Computed values

Formula & Space group & Case & Functional & Remark & Result \\
\hline
Sc$_2$Ru$_5$Si$_3$ & Cmc2$_1$, orthorhombic & - & r2SCAN & - & Sc 3d partial density of states at the Fermi level per eV per Sc atom 0.47; Ru 4d partial density of states at the Fermi level per eV per Ru atom 0.82; Si 3p partial density of states at the Fermi level per eV per Si atom 0.21 \\
Cs$_2$ZnMgI$_2$Br$_4$ & I4/mmm, tetragonal & - & MACE-MPA-0+D3(BJ) (machine-learned potential) & - & cell volume per atom 33.3 Å3/atom \\
La$_2$CdAs$_4$ & P-4m2, tetragonal & - & r2SCAN & - & cell volume per atom 25.4 Å3/atom \\
Li$_3$LaBi$_2$ & P-3m1, trigonal & - & r2SCAN & - & rms displacement of Li along c at 298 K 0.163 Å; rms displacement of Li perpendicular to c at 298 K 0.152 Å; rms displacement of La along c at 298 K 0.095 Å; rms displacement of La perpendicular to c at 298 K 0.096 Å; rms displacement of Bi along c at 298 K 0.101 Å; rms displacement of Bi perpendicular to c at 298 K 0.097 Å \\
Ca$_3$PtO$_4$ & I4/mmm, tetragonal & - & HSE06 & - & average electron effective mass 0.75 m_0 \\
Zn2PSb3 & Cmc21 & - & r2SCAN & - & mass per unit volume 5.321 g cm⁻³; average distance from each atom to its closest neighbor 2.577 Å; lattice constant a 12.79 Å; unit cell dimension b 7.317 Å; lattice parameter c 7.027 Å; mean distance between the Sb site and its first-shell neighbors 2.578 Å \\
PdCu$_8$ & I4/mmm, tetragonal & - & PET-OMAD-S (machine-learned potential) & - & cell volume per atom 11.7 Å3/atom \\
Ba$_3$Al$_2$F$_{12}$ & Pnnm, orthorhombic & - & r2SCAN with HSE06 band edges & only lower bounds & p-type doping limit above the VBM 0.65 eV \\
Ba2LaGaTe5 & Cmc21 & - & r2SCAN+rVV10 & - & E above hull 13 meV atom⁻¹; E$_{coh}$ 4.27 eV per atom; mass per unit volume 5.64 g cm⁻³; E$_{form}$ (SOC) -1.575 eV per atom \\
half-Heusler ScAuSn & - & conduction-band electrons & HSE06 + SOC & - & thermoelectric power (TEP) at 300 K with doping of 1e+18 per cubic centimetre -182 μV K⁻¹; thermoelectric power (TEP) at 300 K with doping of 1e+19 per cubic centimetre -329 μV K⁻¹; thermoelectric power (TEP) at 300 K with doping of 1e+20 per cubic centimetre -155 μV K⁻¹; thermoelectric power (TEP) at 300 K with doping of 1e+21 per cubic centimetre -39 μV K⁻¹ \\
CaCuAl & Pnma, orthorhombic & - & r2SCAN & metallic, and in good metals electrons carry most of the heat & B/G 1.82; compressional wave velocity 5.39 km s⁻¹; shear-wave speed c$_s$ 3.04 km s⁻¹; mean sound velocity v$_m$ 3.38 km s⁻¹; T$_D$ 372 K; lower limit of lattice thermal conductivity 0.87 W/m-K \\
V$_5$Fe$_6$Ga & Immm, orthorhombic & - & r2SCAN & - & logarithmic volume derivative of the magnetic moment 2.06; bulk modulus of elasticity 124 GPa \\
SrCaVF6 & P-31c & - & HSE06 & - & calculated lowest direct bandgap 3.41 eV \\
(001) Hf$_5$B$_6$ surface & Cmmm, orthorhombic & terminated by Hf$_3$B$_2$ over Hf$_2$B$_4$ & r2SCAN & - & electron work function 3.98 eV \\
Na$_2$Ga$_2$GeS$_6$ & Fdd2, orthorhombic & - & r2SCAN & - & Bader partial charge averaged over Na sites 0.88 e; Bader partial charge averaged over Ga sites 1.32 e; Bader partial charge averaged over Ge sites 1.46 e; Bader partial charge averaged over S sites -0.97 e \\
Ba$_2$CaPd$_3$O$_6$ & Fmmm, orthorhombic & La$_{Ca}$ & r2SCAN with HSE06 band edges & further charges may be stable & zero-phonon transition energy for hole capture by the q = 0 defect 1.96 eV \\
C7H7BrSe & Pna21 & - & r2SCAN+rVV10 & - & electron effective mass m$_n$* (density of states) 3.8 m_0; effective density of states in the conduction band at 300 K 1.9e+20 cm^-3; spacing of the two lowest CBs 0.00 eV; hole effective mass m$_h$* 6.2 m_0; hole density-of-states effective mass 7.8 m_0; VB effective density of states at 300 K 5.4e+20 cm^-3 \\
Hg$_3$Te$_2$F$_2$ & I2$_1$3, cubic & - & r2SCAN+rVV10 & - & mass per unit volume 8.40 g cm⁻³; formation energy ΔE$_{cp}$ relative to the most competing phases 61 meV atom⁻¹; E$_{coh}$ 2.11 eV per atom \\
Rh2O3(II)-type aluminum oxide & - & conduction-band electrons & r2SCAN + SOC & - & (PF/τ)_max (300 K) 2.6 ×10¹⁰ W/(m K² s); (PF/τ)_max (600 K) 7.1 ×10¹⁰ W/(m K² s); (PF/τ)_max (900 K) 13 ×10¹⁰ W/(m K² s) \\
Te$_3$SeO$_8$(001) grown on aluminum nitride (10-10) & - & - & r2SCAN+rVV10 with HSE06 band edges & - & valence band offset E$_v$(film) − E$_v$(substrate) 0.13 eV; conduction band offset E$_c$(film) − E$_c$(substrate) -1.60 eV \\
(001) V$_7$Mo$_2$ surface & C2/m, monoclinic & slab thickness = 8.5 Å & r2SCAN+rVV10 & - & density of states within about 0.2 eV of the Fermi energy 1.358 states/eV per atom \\
Mg$_8$Ga & I4/mmm, tetragonal & - & r2SCAN & - & mass per unit volume 2.26 g cm⁻³; formation energy ΔE$_{cp}$ relative to the most competing phases 35 meV atom⁻¹; E$_{coh}$ 1.86 eV per atom; electronic DOS g(E$_F$) 0.35 per eV per atom \\
Bi$_2$IrMg$_6$ & P-62m & - & r2SCAN & - & wavelength at the reflectance minimum 420 nm; dip reflectivity R$_{dip}$ 45 % \\
ordered InSb$_{0.75}$As$_{0.25}$ & P-43m, cubic & - & HSE06 & - & calculated band gap 0.23 eV \\
platinum(100)/iridium monosilicide (011) stack & - & - & r2SCAN+rVV10 & - & separation work 4.23 J/m²; minimum distance across the interface d$_{min}$ 2.24 Å; work function difference (film minus the substrate) 0.94 eV \\
perovskite sodium antimonate & - & - & r2SCAN & - & abs(C$_Q$) for Sb 16.9 MHz; highest Sb NQR frequency 4.55 MHz \\
HfTiSn & P-62m, hexagonal & - & r2SCAN & - & shear modulus G 56.4 GPa; Young's modulus E 147 GPa; negative ratio of transverse to axial strain 0.30; mass per unit volume 9.36 g cm⁻³; bulk modulus of elasticity 122 GPa; universal anisotropic index 0.83 \\
Pt$_3$P$_2$ & C2/c, monoclinic & - & r2SCAN & - & ħω_p 3.25 eV; rms electron group velocity at E$_F$ 5.09 ×10⁵ m/s; product of electrical resistivity ρ and carrier mean free path λ 24.7 ×10⁻¹⁶ Ω m²; smallest principal plasma frequency 3.00 eV; largest principal value of ω$_p$ 3.42 eV; electrical resistivity times electron mean free path (ρ·λ) for transport along the best axis 22.4 ×10⁻¹⁶ Ω m² \\
RbTeF5 & Pnma & - & r2SCAN & - & r²SCAN energy gap without spin-orbit interaction 5.69 eV \\
C$_{14}$H$_{20}$Br$_2$O$_2$ & P2$_1$/c, monoclinic & - & r2SCAN+rVV10 shifted to the HSE06 gap & - & refractive index along the b axis at 589 nm 1.74; n(589 nm) at 39° from c 1.75; refractive index at 589 nm for light polarized at 32° to a 1.78 \\
YZrB$_4$ & Immm, orthorhombic & - & r2SCAN & - & bulk resistivity at room temperature 9.5 micro-ohm cm \\
La$_3$In$_4$Ge$_2$ & C2/m, monoclinic & - & PBEsol & - & density of states within about 0.2 eV of the Fermi energy 0.405 states/eV per atom; Hill-averaged shear modulus G$_H$ 36.69 GPa; E$_{Hill}$ 91.24 GPa; Poisson's ratio (Hill) 0.243; longitudinal wave speed c$_L$ in a polycrystal 3.909 km s⁻¹; transverse sound velocity v$_t$ of the polycrystalline aggregate 2.276 km s⁻¹ \\